Compound  Space group  Method  Volume of the conventional unit cell (Z = 2) [Å³]
EuZnSi  P6<sub>3</sub>/mmc  MACE-MPA-0 (machine-learned potential)  132.8